Simulation summary

rhombohedral Y2Ru3Cu (R-3m, rhombohedral) by HSE => density of states within about 0.2 eV of the Fermi level 0.579 states/eV per atom
orthorhombic TiP2S6 (Fdd2, orthorhombic) by r2SCAN+rVV10 => electron mass (along c) 2.2 m_e, electron mass (along b) 8.6 m_e, electron mass (along a) 11 m_e